At the DFT-PBEsol level, rhombohedral Y2C (diyttrium carbide) (R-3m) ((0001) biaxial strain, ε = +1.5%) shows a room-temperature resistivity of 58 μΩ·cm. Experiment gives unstrained Y2C (R-3m) a resistivity of 446 μΩ cm (293 K).

At the r2SCAN+rVV10 level, monoclinic ordered ZnBr3.5Cl0.5 (C2/c) shows a ΔE_f of -0.6 eV atom⁻¹.

According to DFT-r2SCAN, CoPSe (P213) has a shear modulus of 121.9 GPa and a Young modulus of 285 GPa.

At the r2SCAN+rVV10 level, Sc2CBr2 (R-3m) (remark: without LO-TO splitting) shows a highest optical phonon frequency at Γ of 575 cm-1.